Simulation summary

Task: estimate the r2SCAN meta-GGA result for the 189Os Mössbauer spectrum of Na3Ni2OsO6 (space group C2/m).
Answer: δ(Os) relative to the ¹⁸⁹Ir source -0.17 mm/s